compound & space group & case & theory & result \\
\hline
Ni5S4 & I-42m & - & HSE06 & calculated band gap in one spin channel 0.43 eV \\
TaGaOCl4 & C2 & sheet, 1 layer & rVV10 & energy of cleavage 0.27 J/m² \\
tetragonal La2MgHf & P4/mmm & - & r2SCAN & N(E_F) 0.98 per eV per atom \\
tetragonal CuScTeO6 & P4_2nm & - & r2SCAN & Weiss constant θ -80 K \\